Calculations on Hf2CuZn (Amm2, no. 38) with DFT (r2SCAN) yield an absorption of a small sphere in water (400 to 700 nm) of 23 μm²/μm³ and an absorption of a small sphere in water (700 to 1350 nm) of 6.4 μm²/μm³.